RuSrO$_3$ in C222$_1$, V$_{Ru}^{×}$, under ruthenium-rich conditions by r2SCAN meta-GGA → unrelaxed formation energy 4.58 eV, change of net moment 2 μB
Ni$_4$La$_3$Ge$_4$ in Immm, V$_{La}^{×}$, Wyckoff position 4j (0.5, 0, 0.35), La-rich limit by r2SCAN meta-GGA → unrelaxed formation energy 4.50 eV, change of net moment 0.0 μB
YSeO$_4$F in C2/m, V$_{O}^{×}$, 4i site at (0.24, 0, 0.48), O-rich conditions by r2SCAN meta-GGA → unrelaxed formation energy 1.36 eV, change of net moment 0.0 μB
antiperovskite PtFe$_3$N, V$_{Fe}^{×}$, under iron-rich conditions by r2SCAN meta-GGA → unrelaxed formation energy 1.24 eV, change of net moment -1.8 μB
NiP$_4$O$_{11}$ in P2$_1$/c, V$_{P}^{×}$, Wyckoff position 4e at (0.33, 0.63, 0.04), P-rich limit by r²SCAN+U → unrelaxed formation energy 14.86 eV, change of net moment -3 μB
BaInAlTe4 in P4/nbm, neutral In vacancy, In-rich by r²SCAN+rVV10 → unrelaxed formation energy 4.08 eV
In$_3$Pt$_2$ in P$\bar{3}$m1, V$_{Pt}^{×}$, under platinum-rich conditions by r2SCAN meta-GGA → unrelaxed formation energy 1.67 eV, change of net moment 0.0 μB
RuHo₂B₆ in Pbam, neutral boron-site vacancy, site 4h at 0.11 0.97 0.5, B-rich by r2SCAN meta-GGA → unrelaxed formation energy 3.54 eV, change of net moment without 4f moments 0.0 μB
AlFe$_3$C in R$\bar{3}$m, V$_{Fe}^{×}$, under iron-rich conditions by r2SCAN meta-GGA → unrelaxed formation energy 1.44 eV, change of net moment 2.8 μB
AuSrSi$_3$ in I4mm, V$_{Si}^{×}$, 4b position, fractional coordinates (0, 0.5, 0.24), silicon-rich conditions by r2SCAN meta-GGA → unrelaxed formation energy 0.63 eV
ordered Mg$_{0.5}$Zn$_{0.5}$O in R$\bar{3}$m, V$_{O}^{×}$, under oxygen-rich conditions by r2SCAN meta-GGA → unrelaxed formation energy 5.98 eV, change of net moment 0.0 μB
6H-Ru$_2$NdBa$_3$O$_9$, V$_{Nd}^{×}$, under neodymium-rich conditions by r2SCAN meta-GGA → unrelaxed formation energy 10.48 eV, change of net moment without 4f moments 3 μB
V2NiRh5 in I4/mmm, neutral Ni vacancy, Ni-rich by r2SCAN meta-GGA → unrelaxed formation energy 2.33 eV, change of net moment -1.1 μB
stannite SnCdCu$_2$S$_4$, V$_{Cu}^{×}$, under copper-rich conditions by r2SCAN meta-GGA → unrelaxed formation energy 0.77 eV
Ag$_4$SO$_4$Te in P2$_1$3, V$_{Ag}^{×}$, 12b position, fractional coordinates (0.03, 0.1, 0.29), silver-rich conditions by r2SCAN meta-GGA → unrelaxed formation energy 1.31 eV, change of net moment 0.9 μB
MoV$_2$O$_8$ in Cmm2, Vac$_{Mo}^{×}$, under molybdenum-rich conditions by r²SCAN+rVV10 (remark: Another defect let the crystal relax to a form that is 2 meV per atom lower, so the crystal is unstable at 0 K) → unrelaxed formation energy 17.33 eV, change of net moment 0.0 μB
MnSrSbF in P4/nmm, V$_{Sb}^{×}$, under antimony-rich conditions by r2SCAN meta-GGA → unrelaxed formation energy 3.52 eV, change of net moment 1 μB
SnCaBa$_2$Se$_4$ in P2/m, V$_{Ca}^{×}$, under calcium-rich conditions by r²SCAN+rVV10 → unrelaxed formation energy 6.74 eV, change of net moment 0.0 μB
FeB-type ZrGe, V$_{Zr}^{×}$, under zirconium-rich conditions by r2SCAN meta-GGA → unrelaxed formation energy 3.48 eV, change of net moment 0.0 μB
In$_4$IrSr in Pmma, V$_{Ir}^{×}$, under iridium-rich conditions by r2SCAN meta-GGA → unrelaxed formation energy 1.66 eV, change of net moment 0.0 μB